First-principles data

crystal & space group & functional & result \\
\hline
NaPd6InO8 & Pm-3 & r2SCAN meta-GGA & electric field gradient (EFG) V$_{zz}$ at sodium nuclei 0.00 ×10²¹ V/m²; electric field gradient (EFG) V$_{zz}$ at indium nuclei 0.00 ×10²¹ V/m²; electric field gradient (EFG) V$_{zz}$ at oxygen nuclei -8.43 ×10²¹ V/m²; oxygen electric field gradient (EFG) asymmetry parameter 0.00; O quadrupolar coupling magnitude 5.22 MHz; highest ν$_{NQR}$(O) 1.57 MHz \\
Cs$_4$PoSe & P4/mmm & r2SCAN+rVV10 & electric field gradient (EFG) V$_{zz}$ at selenium nuclei -0.93 ×10²¹ V/m²; selenium electric field gradient (EFG) asymmetry parameter 0.00 \\
Li$_6$RbSbO$_6$ & #166 & r2SCAN meta-GGA & electric field gradient (EFG) V$_{zz}$ at rubidium nuclei -5.88 ×10²¹ V/m²; rubidium electric field gradient (EFG) asymmetry parameter 0.00; Rb quadrupolar coupling magnitude 19.0 MHz; highest ν$_{NQR}$(Rb) 9.48 MHz; electric field gradient (EFG) V$_{zz}$ at lithium nuclei 0.22 ×10²¹ V/m²; lithium electric field gradient (EFG) asymmetry parameter 0.29 \\
TlBr$_2$F & C2/m & r2SCAN+rVV10 & electric field gradient (EFG) V$_{zz}$ at fluorine nuclei 8.63 ×10²¹ V/m²; fluorine electric field gradient (EFG) asymmetry parameter 0.97 \\
Mg$_2$Pd$_{21}$P$_6$ & Fm$\bar{3}$m & r2SCAN meta-GGA & electric field gradient (EFG) V$_{zz}$ at magnesium nuclei 0.00 ×10²¹ V/m²; electric field gradient (EFG) V$_{zz}$ at phosphorus nuclei 1.93 ×10²¹ V/m²; phosphorus electric field gradient (EFG) asymmetry parameter 0.00 \\
Y12Co5Ga & Immm & r2SCAN meta-GGA & electric field gradient (EFG) V$_{zz}$ at gallium nuclei 3.34 ×10²¹ V/m²; gallium electric field gradient (EFG) asymmetry parameter 0.93; Ga quadrupolar coupling magnitude 13.8 MHz; highest ν$_{NQR}$(Ga) 7.84 MHz \\
RbI2Br4 & Fddd & r2SCAN+rVV10 & electric field gradient (EFG) V$_{zz}$ at rubidium nuclei -2.99 ×10²¹ V/m²; rubidium electric field gradient (EFG) asymmetry parameter 0.10; Rb quadrupolar coupling magnitude 9.64 MHz; highest ν$_{NQR}$(Rb) 4.83 MHz; electric field gradient (EFG) V$_{zz}$ at iodine nuclei 146 ×10²¹ V/m²; iodine electric field gradient (EFG) asymmetry parameter 0.44 \\
Pa$_2$O$_4$Se & R$\bar{3}$m & r2SCAN meta-GGA & electric field gradient (EFG) V$_{zz}$ at protactinium nuclei 44.7 ×10²¹ V/m²; protactinium electric field gradient (EFG) asymmetry parameter 0.00; electric field gradient (EFG) V$_{zz}$ at selenium nuclei 5.49 ×10²¹ V/m²; selenium electric field gradient (EFG) asymmetry parameter 0.00 \\